{"formula": "CrBi2Na3Se6", "sg": "C2/m, #12", "xc": "r²SCAN+rVV10", "field gradient Vzz (Bi) [×10²¹ V/m²]": 3.25, "field gradient's asymmetry (Bi)": 0.24, "quadrupole coupling size (Bi) [MHz]": 33.1, "highest NQR line (Bi) [MHz]": 5.50, "field gradient Vzz (Cr) [×10²¹ V/m²]": -0.53, "field gradient's asymmetry (Cr)": 0.38}